DFT results

Q: What does r2SCAN+U give for copper nickel oxide (CuNi3O4) (Cmmm, No. 65) (600 K)?
A: The κL is 7.6 W/mK, the isotopically pure lattice thermal conductivity is 7.7 W/mK, the κ_lat (grain size 100 nm) is 5.2 W/mK, the lattice thermal diffusivity αL is 1.8 mm²/s, the isochoric volumetric heat capacity is 4.23 MJ/(m³ K) and the anharmonic phonon line width in % of frequency (heat-capacity-weighted average) is 5.3.

Task: estimate the DFT-r2SCAN result for CaCoOS (P63mc) (at 300 K).
Answer: κL 9.1 W/mK, isotopically pure lattice thermal conductivity 9.2 W/mK, κ_lat (grain size 100 nm) 6.2 W/mK, lattice thermal diffusivity αL 4.3 mm²/s, isochoric volumetric heat capacity 2.15 MJ/(m³ K) and anharmonic phonon line width in % of frequency (heat-capacity-weighted average) 1.2